We ran r2SCAN on tetragonal ordered BaIn₀.₅Ga₁.₅Al₂ in #115 and found that its imaginary part of the interband dielectric function at 3 eV is 18 and its imaginary part of the interband dielectric function at 5 eV is 4.6. When trigonal IrPd₂Sb₆ in #162 is calculated with r2SCAN, the imaginary part of the interband dielectric function at 0.5 eV is 45, the imaginary part of the interband dielectric function at 0.75 eV is 28, the imaginary part of the interband dielectric function at 1 eV is 24, the imaginary part of the interband dielectric function at 1.25 eV is 26, the imaginary part of the interband dielectric function at 1.5 eV is 37 and the imaginary part of the interband dielectric function at 2 eV is 34. When tetragonal V₃Cr₂Rh in #123 is calculated with r2SCAN, the imaginary part of the interband dielectric function at 3 eV is 28 and the imaginary part of the interband dielectric function at 5 eV is 10. We ran r2SCAN on Mg6In2Ga in C2/m and found that its imaginary part of the interband dielectric function at 0.5 eV is 163, its imaginary part of the interband dielectric function at 0.75 eV is 105, its imaginary part of the interband dielectric function at 1 eV is 82, its imaginary part of the interband dielectric function at 1.25 eV is 49, its imaginary part of the interband dielectric function at 1.5 eV is 36 and its imaginary part of the interband dielectric function at 2 eV is 17. When Nb3Te4 in P63/m is calculated with r2SCAN+rVV10, the imaginary part of the interband dielectric function at 3 eV is 11 and the imaginary part of the interband dielectric function at 5 eV is 12. When cubic Ca₆Ag₁₆N in #229 is calculated with r2SCAN, the imaginary part of the interband dielectric function at 0.5 eV is 101, the imaginary part of the interband dielectric function at 0.75 eV is 47, the imaginary part of the interband dielectric function at 1 eV is 35, the imaginary part of the interband dielectric function at 1.25 eV is 27, the imaginary part of the interband dielectric function at 1.5 eV is 21 and the imaginary part of the interband dielectric function at 2 eV is 8.4. We ran r2SCAN on hexagonal Mn₂AlC in #194 and found that its imaginary part of the interband dielectric function at 0.5 eV is 36, its imaginary part of the interband dielectric function at 0.75 eV is 27, its imaginary part of the interband dielectric function at 1 eV is 26, its imaginary part of the interband dielectric function at 1.25 eV is 34, its imaginary part of the interband dielectric function at 1.5 eV is 22 and its imaginary part of the interband dielectric function at 2 eV is 24. When monoclinic Au₃InAl in #11 is calculated with r2SCAN, the imaginary part of the interband dielectric function at 0.5 eV is 107, the imaginary part of the interband dielectric function at 0.75 eV is 90, the imaginary part of the interband dielectric function at 1 eV is 55, the imaginary part of the interband dielectric function at 1.25 eV is 35, the imaginary part of the interband dielectric function at 1.5 eV is 28 and the imaginary part of the interband dielectric function at 2 eV is 17. We ran r2SCAN on cubic MgNiPdZn in #216 and found that its imaginary part of the interband dielectric function at 3 eV is 7.7 and its imaginary part of the interband dielectric function at 5 eV is 5.1. When monoclinic Sn₄SbAsSe₂ in #10 is calculated with r2SCAN+rVV10, the imaginary part of the interband dielectric function at 3 eV is 18 and the imaginary part of the interband dielectric function at 5 eV is 3.3. We ran r2SCAN on PtBe12 in I4/mmm and found that its imaginary part of the interband dielectric function at 3 eV is 17 and its imaginary part of the interband dielectric function at 5 eV is 11. We ran r2SCAN on Ni4AgIn in F-43m and found that its imaginary part of the interband dielectric function at 0.5 eV is 79, its imaginary part of the interband dielectric function at 0.75 eV is 43, its imaginary part of the interband dielectric function at 1 eV is 28, its imaginary part of the interband dielectric function at 1.25 eV is 28, its imaginary part of the interband dielectric function at 1.5 eV is 22 and its imaginary part of the interband dielectric function at 2 eV is 16.